Computed values

Ac2La4O6Te3 (I4/mmm, No. 139) | r2SCAN | density: 7.10 g/cm³ | energy above competing phases: 4 meV/atom | cohesive energy: 6.40 eV/atom
Sc2OCl (P3m1) | r2SCAN+rVV10 | density: 3.60 g/cm³ | cohesive energy: 5.57 eV/atom
potassium osmate(VI) (P-62m, No. 189) | r2SCAN | density: 4.96 g/cm³ | cohesive energy: 4.59 eV/atom
HP-SnPdLa | r2SCAN | density: 8.38 g/cm³ | cohesive energy: 4.75 eV/atom | states at Fermi level: 0.24 per eV per atom
SnIr2Li6 (P6/mmm, No. 191) | r2SCAN | density: 7.00 g/cm³ | cohesive energy: 3.26 eV/atom | states at Fermi level: 0.29 per eV per atom
Ga11Re10Si9 (P2, No. 3) | r2SCAN | density: 11.66 g/cm³ | energy above competing phases: 33 meV/atom | cohesive energy: 5.23 eV/atom | states at Fermi level: 0.16 per eV per atom
UNi3B2 (P6/mmm) | r2SCAN | density: 10.88 g/cm³ | cohesive energy: 5.60 eV/atom | states at Fermi level: 0.97 per eV per atom
half-Heusler IrZrSb | r2SCAN+rVV10 | density: 10.71 g/cm³ | energy above competing phases: -327 meV/atom | cohesive energy: 6.55 eV/atom
Ca3AsN (Pnma) | r2SCAN+rVV10 | density: 3.29 g/cm³ | energy above competing phases: -139 meV/atom | cohesive energy: 4.23 eV/atom
full-Heusler TiCo2Si | r2SCAN+rVV10 | density: 6.95 g/cm³ | energy above competing phases: -105 meV/atom | cohesive energy: 5.63 eV/atom | states at Fermi level: 0.20 per eV per atom
KVMoF6 (Cm) | r2SCAN+U | density: 3.57 g/cm³ | energy above competing phases: 30 meV/atom
rhombohedral B13C2 | PBE | density: 2.44 g/cm³ | energy above competing phases: -4 meV/atom | cohesive energy: 6.54 eV/atom | states at Fermi level: 0.24 per eV per atom; vs experiment: B6.5C (alloy, R-3m): density = 2.44 g/cm³ (X-ray)
TaAcO4 (C2/c, No. 15) | r2SCAN | density: 8.65 g/cm³ | energy above competing phases: 26 meV/atom | cohesive energy: 7.31 eV/atom
CuCs2Cl7 (I4/mmm, No. 139) | r2SCAN+rVV10 | density: 3.37 g/cm³ | energy above competing phases: -14 meV/atom | cohesive energy: 2.79 eV/atom
TlCsTe2 (I4/mcm, No. 140) | r2SCAN+rVV10 | density: 6.24 g/cm³ | energy above competing phases: 11 meV/atom | cohesive energy: 2.73 eV/atom
Nb4ReRu3 (Im-3m) | PBE | density: 11.12 g/cm³ | energy above competing phases: 10 meV/atom | cohesive energy: 7.21 eV/atom | states at Fermi level: 1.15 per eV per atom
Sn4MgLi (P4/mmm, No. 123) | PBE | density: 5.73 g/cm³ | energy above competing phases: 43 meV/atom | cohesive energy: 2.75 eV/atom | states at Fermi level: 0.43 per eV per atom
Tc2ZrPa (Fm-3m, No. 225) | r2SCAN | density: 11.39 g/cm³ | cohesive energy: 6.49 eV/atom | states at Fermi level: 0.69 per eV per atom
NaTlSb2S4 (C2) | r2SCAN+rVV10 | density: 4.78 g/cm³ | energy above competing phases: 41 meV/atom | cohesive energy: 3.25 eV/atom
YMgAl (R-3m) | PBEsol | density: 3.49 g/cm³ | states at Fermi level: 0.74 per eV per atom
Li11Rh7Pd4Ga22 (C2/m) | r2SCAN | density: 7.54 g/cm³ | cohesive energy: 3.61 eV/atom | states at Fermi level: 0.341 per eV per atom
K2As2P (C2/m) | PBE | density: 2.68 g/cm³ | energy above competing phases: 83 meV/atom | cohesive energy: 2.59 eV/atom
FeSbSe (P2_1/c, No. 14) | r2SCAN | density: 7.90 g/cm³ | energy above competing phases: 137 meV/atom | cohesive energy: 3.38 eV/atom; vs experiment: density = 7.65 g/cm³ (arsenopyrite type, 298 K, X-ray density)
YRu3P2 (P6/mmm) | r2SCAN | density: 8.12 g/cm³ | energy above competing phases: 147 meV/atom | cohesive energy: 5.80 eV/atom | states at Fermi level: 0.44 per eV per atom